Calculated properties

compound  space group  method  result
LiClO4·H2O  C2/c  DFT-r2SCAN  conduction-band Fröhlich electron–phonon coupling constant 3.31; E_b (electron polaron) 230 meV; e⁻ polaron eff. mass 1.4 m_0; mean polar LO phonon energy 66 meV
SrCaZn2F8  I-4  DFT-r2SCAN  conduction-band Fröhlich electron–phonon coupling constant 5.31; E_b (electron polaron) 220 meV; e⁻ polaron eff. mass 2.6 m_0; dimensionless Fröhlich hole–phonon coupling constant 17.3; mean polar LO phonon energy 38 meV
CuAlP2S6  R3  r2SCAN+rVV10 and r2SCAN  conduction-band Fröhlich electron–phonon coupling constant 0.558; E_b (electron polaron) 22 meV; e⁻ polaron eff. mass 0.38 m_0; mean polar LO phonon energy 39 meV
Ca2Sr2P2O  I4/mmm, no. 139  DFT-r2SCAN  conduction-band Fröhlich electron–phonon coupling constant 1.16; E_b (electron polaron) 45 meV; e⁻ polaron eff. mass 0.37 m_0
rhombohedral GaF3  -  DFT-r2SCAN  conduction-band Fröhlich electron–phonon coupling constant 3.18; E_b (electron polaron) 191 meV; e⁻ polaron eff. mass 1.0 m_0; mean polar LO phonon energy 58 meV
Sn2SeS  Pmc21  r2SCAN+rVV10 and r2SCAN  conduction-band Fröhlich electron–phonon coupling constant 0.476; E_b (electron polaron) 12 meV; e⁻ polaron eff. mass 0.27 m_0; dimensionless Fröhlich hole–phonon coupling constant 0.663; hole polaron binding energy 17 meV; polaron-renormalised hole mass 0.55 m_0
MgScO4B  Pmc21, no. 26  DFT-r2SCAN  conduction-band Fröhlich electron–phonon coupling constant 4.67; E_b (electron polaron) 380 meV; mean polar LO phonon energy 76 meV
fluorite CaF2  -  DFT-r2SCAN  conduction-band Fröhlich electron–phonon coupling constant 3.63; E_b (electron polaron) 225 meV; e⁻ polaron eff. mass 1.3 m_0; mean polar LO phonon energy 59 meV
Ca2WN3  P-1  DFT-r2SCAN  conduction-band Fröhlich electron–phonon coupling constant 1.62; E_b (electron polaron) 75 meV; e⁻ polaron eff. mass 1.2 m_0; dimensionless Fröhlich hole–phonon coupling constant 2.71; hole polaron binding energy 130 meV; polaron-renormalised hole mass 4.4 m_0
ThNBr  P4/nmm, no. 129  r2SCAN+rVV10 and r2SCAN  conduction-band Fröhlich electron–phonon coupling constant 1.90; E_b (electron polaron) 84 meV; e⁻ polaron eff. mass 0.98 m_0; dimensionless Fröhlich hole–phonon coupling constant 2.80; hole polaron binding energy 122 meV; polaron-renormalised hole mass 2.9 m_0
NaBr·2H2O  P21/c  r2SCAN+rVV10 and r2SCAN  conduction-band Fröhlich electron–phonon coupling constant 2.98; E_b (electron polaron) 114 meV; e⁻ polaron eff. mass 0.79 m_0; mean polar LO phonon energy 37 meV
InGeS3  C2/m  r2SCAN+rVV10 and r2SCAN  conduction-band Fröhlich electron–phonon coupling constant 0.848; E_b (electron polaron) 24 meV; e⁻ polaron eff. mass 0.37 m_0; mean polar LO phonon energy 28 meV